First-principles data

At the r²SCAN level, tetragonal ZnPt3V2(110) (P4/mmm) (3.8 Å film) shows a work function of 4.85 eV.